When K2AuPuO6 in I4/mmm is calculated with r2SCAN+U, the nearest-neighbour bond length d(Pu–O) is 1.83 Å, the nearest-neighbour bond length d(Au–O) is 1.97 Å and the nearest-neighbour bond length d(K–O) is 2.91 Å.
We ran r2SCAN on As₆Ca₁₀O₂₄S in No. 147 and found that its nearest-neighbour bond length d(As–O) is 1.68 Å, its nearest-neighbour bond length d(Ca–O) is 2.32 Å and its nearest-neighbour bond length d(Ca–S) is 3.00 Å.
When C₁₄H₁₇BrCl₂N₂S in No. 2 is calculated with r2SCAN+rVV10, the nearest-neighbour bond length d(H–N) is 1.02 Å, the nearest-neighbour bond length d(C–H) is 1.08 Å, the nearest-neighbour bond length d(C–N) is 1.33 Å, the shortest C–C bond length is 1.36 Å, the nearest-neighbour bond length d(C–S) is 1.71 Å and the nearest-neighbour bond length d(C–Cl) is 1.73 Å.
We ran r2SCAN on F₈Gd₂Sr in No. 12 and found that its nearest-neighbour bond length d(Gd–F) is 2.28 Å and its nearest-neighbour bond length d(Sr–F) is 2.53 Å.
We ran r2SCAN on Mg₂PtSr in No. 63 and found that its nearest-neighbour bond length d(Mg–Pt) is 2.74 Å and its nearest-neighbour bond length d(Sr–Pt) is 3.19 Å.
When CaLa₂Y in No. 166 is calculated with r2SCAN, the nearest-neighbour bond length d(La–Y) is 3.68 Å and the shortest Ca–Ca bond length is 3.75 Å.
We ran r2SCAN on TiPd6Au2 in C2/m and found that its nearest-neighbour bond length d(Ti–Pd) is 2.69 Å, its nearest-neighbour bond length d(Pd–Au) is 2.73 Å and its shortest Pd–Pd bond length is 2.73 Å.
When Br₄GaV in No. 12 is calculated with r2SCAN+U+rVV10, the nearest-neighbour bond length d(Ga–Br) is 2.55 Å and the nearest-neighbour bond length d(V–Br) is 2.62 Å.
We ran r2SCAN on Co₂Y₂Zn₃ in No. 12 and found that its shortest Co–Co bond length is 2.26 Å, its nearest-neighbour bond length d(Co–Zn) is 2.39 Å, its shortest Zn–Zn bond length is 2.58 Å and its nearest-neighbour bond length d(Y–Co) is 2.90 Å.
When MoPdPt₄ in No. 12 is calculated with r2SCAN, the shortest Pt–Pt bond length is 2.71 Å, the nearest-neighbour bond length d(Mo–Pt) is 2.76 Å and the nearest-neighbour bond length d(Pd–Pt) is 2.76 Å.
When Ag₂Cl₉K₃V in No. 164 is calculated with r2SCAN+U+rVV10, the nearest-neighbour bond length d(V–Cl) is 2.38 Å, the nearest-neighbour bond length d(Ag–Cl) is 2.52 Å and the nearest-neighbour bond length d(K–Cl) is 3.45 Å.
We ran r2SCAN+U+rVV10 on RbCr2Cl6 in P-31m and found that its nearest-neighbour bond length d(Cr–Cl) is 2.42 Å and its nearest-neighbour bond length d(Rb–Cl) is 3.23 Å.